At the MACE-MPA-0 (machine-learned potential) level, ZrGeSiN₄ (No. 74) shows a volume of the unit cell of 308.3 Å³, a number of formula units Z of 4 and a volume per atom of 11.01 Å³.

According to r²SCAN, Ti₃ON₃ (No. 217) has a volume of the unit cell (56 atoms) of 596.4 Å³ and a volume per atom of 10.65 Å³.

According to r²SCAN, PtNi₃Ti₃As₄ (No. 8) has a volume of the unit cell (22 atoms) of 361.8 Å³ and a volume per atom of 16.44 Å³.

At the r2SCAN+U level, VTaInO₆ (No. 15) shows a volume of the unit cell of 413.6 Å³ and a number of formula units Z of 4.

At the LDA level, Ga₂InP₃ (No. 156) shows a volume of the unit cell (Z = 1) of 129.2 Å³.

According to r²SCAN, Cs2TaOBr3Cl2 (Fmm2) has a volume of the unit cell (Z = 4) of 1199 Å³ and a volume per atom of 33.30 Å³.

At the GFN1-xTB (tight binding) level, Ge13Si3 (Cm) shows a volume of the unit cell (32 atoms) of 764.4 Å³.

At the HSEsol level, RhMoHfTa (No. 99) shows a volume of the unit cell (Z = 1) of 65.96 Å³.

At the r²SCAN level, AuRbCs (No. 63) shows a volume of the unit cell of 757.7 Å³ and a number of atoms in the cell of 12.

According to PET-OMat-S (machine-learned potential), GaAl2P2Sb (P3m1) has a volume of the unit cell of 141.4 Å³, a number of atoms in the cell of 6 and a volume per atom of 23.57 Å³.

According to GGA-PBEsol, AlSrNaH₆ (No. 216) has a volume of the unit cell of 390.3 Å³ and a number of atoms in the cell of 36.

At the r²SCAN level, InNiTh (No. 189) shows a volume of the unit cell of 192.8 Å³ and a number of atoms in the cell of 9.

At the GGA-PBEsol level, Si₅C₃ (No. 215) shows a volume of the unit cell of 100.1 Å³ and a number of atoms in the cell of 8.

At the rev-vdW-DF2 level, Cd₂SeS (No. 115) shows a volume of the unit cell of 110.8 Å³ and a number of formula units Z of 1.

At the r2SCAN50 level, Ga₂MgSe₄ (No. 111) shows a volume of the unit cell of 172.9 Å³, a number of atoms in the cell of 7 and a volume per atom of 24.70 Å³.

According to GGA-PBEsol, Pd₃Pt₃Fe₂ (No. 99) has a volume of the unit cell (8 atoms) of 113.2 Å³.

According to SevenNet-l3i5 (machine-learned potential), Sn₂Ag₆Sr (No. 123) (remark: doubtful: it relaxed to a cell whose proportions differ from the given one's by over 8%) has a volume of the unit cell of 204.8 Å³, a number of formula units Z of 1 and a volume per atom of 22.76 Å³.

According to MACE-MPA-0 (machine-learned potential), MoTi (No. 65) has a volume of the unit cell (4 atoms) of 63.94 Å³.

According to r²SCAN, Li3MgPd2Ge2 (R-3m) has a volume of the unit cell (hexagonal axes, Z = 3) of 354.5 Å³ and a volume per atom of 14.77 Å³.

According to LAK, IrCoBaO₆ (No. 149) has a volume of the unit cell (Z = 1) of 129.5 Å³.

At the MACE-MPA-0+D3(BJ) (machine-learned potential) level, AgH₄WNS₄ (No. 82) shows a volume of the unit cell (Z = 2) of 365.4 Å³.

At the r²SCAN level, Ge₄SSeTe₂ (No. 123) shows a volume of the unit cell (8 atoms) of 191.7 Å³ and a volume per atom of 23.96 Å³.

According to LAK, BaNiSe2O8 (R-3) has a volume of the unit cell (hexagonal axes, Z = 3) of 496.5 Å³.

At the PET-OMAD-S (machine-learned potential) level, PdLa₄O₈ (No. 65) shows a volume of the unit cell (26 atoms) of 380.1 Å³.

According to r²SCAN, Ga₂CdZr (No. 123) has a volume of the unit cell of 72.88 Å³ and a number of formula units Z of 1.

At the MACE-MPA-0 (machine-learned potential) level, Ta₃ZrO₆ (No. 148) shows a volume of the unit cell (hexagonal axes, 60 atoms) of 864.5 Å³.

At the GGA-PBE level, ScLaSrO₄ (No. 36) shows a volume of the unit cell of 421.1 Å³ and a number of formula units Z of 4.

According to PET-OMat-S (machine-learned potential), Ru₂Si (No. 62) has a volume of the unit cell (12 atoms) of 158.9 Å³.

According to r²SCAN, α-BeH2 (Ibam) has a volume of the unit cell (Z = 12) of 281.2 Å³.

At the r2SCAN+rVV10 level, defect chalcopyrite In₂HgTe₄ shows a volume of the unit cell of 492.0 Å³ and a number of formula units Z of 2.

At the PET-OMAD-S (machine-learned potential) level, Zn₅SSe₃Te (No. 44) shows a volume of the unit cell of 455.5 Å³, a number of formula units Z of 2 and a volume per atom of 22.77 Å³.

At the GGA-PBEsol level, BiGaO3 (Imma) shows a volume of the unit cell (Z = 4) of 233.1 Å³.